Y$_2$Zn$_2$Cu (#12)
functional: HISS
density of states within about 0.2 eV of the Fermi level: 0.473 states/eV per atom

GaZr$_2$SbO$_8$ (#71)
functional: r2SCAN
magnetic moment: 0.00 μB per atom

tantalum(V) oxybromide (#12), at 300 K
functional: r2SCAN+rVV10
median speed (heat carriers along the worst direction): 1.1 km/s
median lifetime (heat carriers along the worst direction): 9.1 ps

Rb$_4$LaNp$_3$Se$_8$ (#166)
functional: r2SCAN+rVV10
sizes of spin moments (with spin-orbit coupling, Np): 3.63 μB
net spin moment (with spin-orbit coupling): 11.64 μB per formula unit

dichromium carbide (#140)
functional: LDA
remark: doubtful: it includes the strain energy of another functional's geometry
formation energy: -0.02 eV per atom

Hf$_6$MnGa$_2$ (#189)
functional: r2SCAN
sizes of spin moments (with spin-orbit coupling, Mn): 2.48 μB

Ti7VN8 (Fm-3m), dilute Cu solute
functional: r2SCAN
remark: it replaces Ti
heat of solution at saturation: 1.51 eV
change of volume: -0.4 Å³ per solute atom

Ba$_2$YGaTe$_5$ (#36), Ga-site vacancy
functional: r2SCAN+rVV10 with HSE06 band edges
remark: further charges may be stable
transition level above valence band (+1/-1): 0.62 eV
transition level below conduction band (+1/-1): 0.46 eV
transition level above valence band (-1/-3): 1.01 eV
transition level below conduction band (-1/-3): 0.07 eV